{"formula": "CdZnSb2", "sg": "P212121", "case": "temperature: 300, bands: hse06, carriers: electrons, doping: 19", "xc": "AMSET without the carriers' screening of phonons (r²SCAN's bands fitted to HSE06's, with spin-orbit coupling)", "AMSET-predicted Seebeck coefficient α at 300 K for 10¹⁹ cm⁻³ electron doping [μV/K]": -236, "(S²σ)_max (n-type, T = 300 K, AMSET) [μW/(cm K²)]": 49.9, "AMSET power factor at 300 K and optimal electron doping along the most favourable axis [μW/(cm K²)]": 60.3, "AMSET n-type PF_best/PF_worst at 300 K and the optimal doping for the best axis": 1.6, "zT_max (n-type, 300 K, assumed κ_lat)": 0.89}